Q: What does DFT (r2SCAN) give for LaNi4Ge2 (space group I4/mcm)?
A: The (ρλ)_max (worst transport axis) is 19.4 ×10⁻¹⁶ Ω m².

Q: What does DFT (r2SCAN) give for Zn11Dy3 (space group Immm, #71)?
A: The (ρλ)_max (worst transport axis) is 22.5 ×10⁻¹⁶ Ω m².

Task: estimate the DFT (r2SCAN) result for Ga6Fe6Tm (space group Immm, #71).
Answer: (ρλ)_max (worst transport axis) 29.2 ×10⁻¹⁶ Ω m² and spin polarisation of the current 68 %

Q: What does DFT (r2SCAN) give for ZrRh5Zn2 (space group I4/mmm)?
A: The (ρλ)_max (worst transport axis) is 15.9 ×10⁻¹⁶ Ω m².

Q: What does DFT (r2SCAN) give for AgPt5Sc4 (space group P4/mmm, #123)?
A: The (ρλ)_max (worst transport axis) is 32.2 ×10⁻¹⁶ Ω m².

Q: What does r2SCAN+U give for PtCuBa2O6 (space group P-3m1, #164)?
A: The (ρλ)_max (worst transport axis) is 90.5 ×10⁻¹⁶ Ω m² and the spin polarisation of the current is 30 %.

Q: What does DFT (r2SCAN) give for CaGa6 (space group P4/mmm)?
A: The (ρλ)_max (worst transport axis) is 42.9 ×10⁻¹⁶ Ω m².

Task: estimate the DFT (r2SCAN) result for RhPtZn6 (space group Pmm2).
Answer: (ρλ)_max (worst transport axis) 21.7 ×10⁻¹⁶ Ω m²

Q: What does DFT (r2SCAN) give for PtNiGe2 (space group Pmn21, #31)?
A: The (ρλ)_max (worst transport axis) is 19.3 ×10⁻¹⁶ Ω m².

Q: What does DFT (r2SCAN) give for AlAg12Mg3 (space group P4/mmm, #123)?
A: The (ρλ)_max (worst transport axis) is 11.1 ×10⁻¹⁶ Ω m².

Task: estimate the r2SCAN+rVV10 result for Ga2InBa2Sb4 (space group C2/m, #12).
Answer: (ρλ)_max (worst transport axis) 86.6 ×10⁻¹⁶ Ω m²

Task: estimate the DFT (r2SCAN) result for IrRuV6 (space group Amm2, #38).
Answer: (ρλ)_max (worst transport axis) 11.9 ×10⁻¹⁶ Ω m²

Q: What does DFT (r2SCAN) give for RhNi14Fe (space group Amm2, #38)?
A: The (ρλ)_max (worst transport axis) is 11.1 ×10⁻¹⁶ Ω m² and the spin polarisation of the current is 60 %.

Q: What does DFT (r2SCAN) give for Pt2NiCo (space group Cmmm, #65)?
A: The (ρλ)_max (worst transport axis) is 9.90 ×10⁻¹⁶ Ω m² and the spin polarisation of the current is 39 %.

Task: estimate the DFT (r2SCAN) result for ZnAgCaGe2 (space group I-4m2, #119).
Answer: (ρλ)_max (worst transport axis) 23.6 ×10⁻¹⁶ Ω m²

Q: What does DFT (r2SCAN) give for Co4MnHf5 (space group P4/mmm, #123)?
A: The (ρλ)_max (worst transport axis) is 19.8 ×10⁻¹⁶ Ω m² and the spin polarisation of the current is 51 %.

Task: estimate the DFT (r2SCAN) result for Sn3Mg5Cs2 (space group I4/mmm, #139).
Answer: (ρλ)_max (worst transport axis) 411 ×10⁻¹⁶ Ω m²

Q: What does DFT (r2SCAN) give for AgPd4 (space group Immm, #71)?
A: The (ρλ)_max (worst transport axis) is 12.8 ×10⁻¹⁶ Ω m² and the spin polarisation of the current is 23 %.

Task: estimate the DFT (r2SCAN) result for Rh5Zn (space group Cmmm).
Answer: (ρλ)_max (worst transport axis) 11.1 ×10⁻¹⁶ Ω m² and spin polarisation of the current 4 %

Q: What does DFT (r2SCAN) give for Ga3PdMg3Si2 (space group P-62m, #189)?
A: The (ρλ)_max (worst transport axis) is 25.5 ×10⁻¹⁶ Ω m².

Q: What does DFT (r2SCAN) give for Zr3Co2Zn3 (space group P-62m)?
A: The (ρλ)_max (worst transport axis) is 18.4 ×10⁻¹⁶ Ω m².

Task: estimate the DFT (r2SCAN) result for PtMnSi (space group Pnma, #62).
Answer: (ρλ)_max (worst transport axis) 28.3 ×10⁻¹⁶ Ω m² and spin polarisation of the current 49 %

Task: estimate the DFT (r2SCAN) result for In2ZnMgBa (space group I-4m2, #119).
Answer: (ρλ)_max (worst transport axis) 17.9 ×10⁻¹⁶ Ω m²

Task: estimate the DFT (r2SCAN) result for In3ScY12 (space group P4/mmm, #123).
Answer: (ρλ)_max (worst transport axis) 61.0 ×10⁻¹⁶ Ω m² and spin polarisation of the current 29 %

Task: estimate the DFT (r2SCAN) result for Mn8Ta3Ti (space group P3m1, #156).
Answer: (ρλ)_max (worst transport axis) 35.7 ×10⁻¹⁶ Ω m²

Task: estimate the DFT (r2SCAN) result for GaAuSb (space group P-1, #2).
Answer: (ρλ)_max (worst transport axis) 29.5 ×10⁻¹⁶ Ω m²

Task: estimate the DFT (r2SCAN) result for Zn3Ir2Ca4 (space group C2/m, #12).
Answer: (ρλ)_max (worst transport axis) 33.2 ×10⁻¹⁶ Ω m²

Q: What does DFT (r2SCAN) give for Sn2AuS (space group R-3m, #166)?
A: The (ρλ)_max (worst transport axis) is 13.7 ×10⁻¹⁶ Ω m².

Q: What does DFT (r2SCAN) give for K2PaTeO6 (space group P4mm)?
A: The (ρλ)_max (worst transport axis) is 143 ×10⁻¹⁶ Ω m².

Q: What does DFT (r2SCAN) give for Ir2TaCa (space group P4/mmm, #123)?
A: The (ρλ)_max (worst transport axis) is 20.8 ×10⁻¹⁶ Ω m².

Q: What does DFT (r2SCAN) give for HfZrN (space group P3m1)?
A: The (ρλ)_max (worst transport axis) is 12.5 ×10⁻¹⁶ Ω m² and the spin polarisation of the current is 3 %.

Q: What does DFT (r2SCAN) give for Ni3La3Si7 (space group Amm2, #38)?
A: The (ρλ)_max (worst transport axis) is 80.0 ×10⁻¹⁶ Ω m².